Calculations on Sr₆Bi₃As (space group P2₁/c) with r2SCAN+rVV10 yield a unit cell volume of 810.6 Å³ and a number of formula units Z of 2.